Simulation summary

With HSE06, we obtain for trigonal ordered Al₀.₅In₀.₅P₀.₇₅As₀.₂₅ (space group P3m1, #156) a frequency of the lowest Γ-point optical mode (negative values denote imaginary frequencies) of 49.94 cm⁻¹.
Calculations on tetragonal CuSrCl₄ (space group I4/mcm, #140) with PBEsol (remark: not the ground state) yield a frequency of the lowest Γ-point optical mode (negative values denote imaginary frequencies) of 47.74 cm⁻¹.
With HSE06, we obtain for GaAlNP (space group P3m1) a frequency of the lowest Γ-point optical mode (negative values denote imaginary frequencies) of 72.55 cm⁻¹.
With LDA, we obtain for KBiF4 (space group P4/mmm) a frequency of the lowest Γ-point optical mode (negative values denote imaginary frequencies) of 107.9 cm⁻¹.